First-principles data

| compound | symmetry | case | theory | remark | result |
|---|---|---|---|---|---|
| TaMoFe4 | P-3m1 | (10-10) surface, 8.1 Å film | r²SCAN | doubtful: it includes the strain energy of another functional's geometry | specific surface energy 2.76 J m-2 |
| orthorhombic Ba2TiS4 | Pnma | Ta replacing Ti (TaTi) | r2SCAN+rVV10 with HSE06 band edges | further charges may be stable | unpaired electron count at charge +1 0.00; unpaired electron count at charge 0 1 |